DFT (PBEsol) gives Ba3SrBi4O10 (barium strontium bismuth oxide) in #26 an E_form of -2.01 eV atom⁻¹.
r2SCAN meta-GGA gives Pt3AuZn8 intermetallic in #139 an E_form of -0.35 eV atom⁻¹.
r2SCAN meta-GGA gives ZrGe (zirconium germanide) in #63 an E_form of -0.86 eV atom⁻¹.
HSE06+D3 predicts that HgGa4As4Se in #8 has an E_form of -0.39 eV atom⁻¹.
r2SCAN meta-GGA predicts that SrLa2WO7 (strontium lanthanum tungsten oxide) in #14 has an E_form of -3.28 eV atom⁻¹.
r2SCAN+U gives BiCuO2 (bismuth copper oxide) in #15 an E_form of -1.01 eV atom⁻¹.
HSE06 hybrid DFT predicts that CuAu-I InAlAs2 has an E_form of -0.47 eV atom⁻¹.
r2SCAN meta-GGA gives KRaGdWO6 in #216 an E_form of -2.92 eV atom⁻¹.
r2SCAN+U+rVV10 predicts that MnSnCl4 (manganese tin chloride) in #31 has an E_form of -1.31 eV atom⁻¹.
HSE06 hybrid DFT gives Ti3C2 in P-3m1 an E_form of -0.89 eV atom⁻¹.
r2SCAN meta-GGA gives Fe2Rh7Pt2 in P-1 an E_form of -0.10 eV atom⁻¹.
r2SCAN meta-GGA gives Mo2CrB2 in P4/mbm an E_form of -0.43 eV atom⁻¹.
r2SCAN+rVV10 predicts that CsSmGeS4 in #19 has an E_form of -1.52 eV atom⁻¹.
revTPSS gives Y4RhPt6Ge6 (yttrium rhodium platinum germanide) in #229 an E_form of -1.03 eV atom⁻¹.
PET-MAD-S 1.6 (machine-learned potential) gives ZrTaV4 intermetallic in #51 (2 + 2 superlattice) an E_form of -0.02 eV atom⁻¹.
r2SCAN meta-GGA gives LiTlPbO4 (lithium thallium lead oxide) in #74 an E_form of -1.14 eV atom⁻¹.
r2SCAN meta-GGA predicts that Cd2Pd3O8 (cadmium palladium oxide) in #166 has an E_form of -0.79 eV atom⁻¹.
r2SCAN meta-GGA gives Cu2ZnSnSe3S in #8 an E_form of -0.49 eV atom⁻¹.
r2SCAN+rVV10 predicts that AgCuHgGeSe4 in #82 has an E_form of -0.25 eV atom⁻¹.
r2SCAN meta-GGA predicts that Cr2MnGeN in #140 has an E_form of -0.32 eV atom⁻¹.
r2SCAN+U predicts that K5Cu3O4 in P21 has an E_form of -1.18 eV atom⁻¹.
vdW-DF-C09 predicts that CaLaAlS4 (calcium lanthanum aluminum sulfide) in #11 (remark: doubtful: it includes the strain energy of another functional's geometry) has an E_form of -1.99 eV atom⁻¹.
r2SCAN meta-GGA gives Sc2Au intermetallic in #62 an E_form of -0.71 eV atom⁻¹.
r2SCAN+rVV10 predicts that BaCuScTe2S in #63 has an E_form of -1.53 eV atom⁻¹.